DFT results

* NiAs-type TiS, compare: structure: PBEsol against the same structure PBEsol energy above the lower-energy polymorph reported for this attempt 50 meV/atom
* B2 AgBr, compare: structure: PBEsol against the same structure PBEsol energy above the lower-energy polymorph reported for this attempt 180 meV/atom
* ordered Hf<sub>0.5</sub>Zr<sub>0.5</sub>N (R-3m, rhombohedral), compare: structure: PBEsol against the same structure PBEsol energy above the lower-energy polymorph reported for this attempt 28 meV/atom
* KAl(SO<sub>4</sub>)<sub>2</sub> (P-3m1, trigonal), compare: structure: PBEsol against the same structure PBEsol energy above the lower-energy polymorph reported for this attempt 34 meV/atom